First-principles data

| Compound | Space group | Theory | Electron DOS effective mass [mₑ] | Effective density of states in the conduction band at 300 K [cm⁻³] | CB1–CB2 separation [eV] | Hole effective mass [mₑ] | Density-of-states mass md* for holes [mₑ] | Effective density of states for holes at T = 300 K [cm⁻³] |
|---|---|---|---|---|---|---|---|---|
| Br6InNaTh | P-31c | r²SCAN+rVV10 | 32 | 4.5e+21 | 0.00 | 0.80 | 0.76 | 1.7e+19 |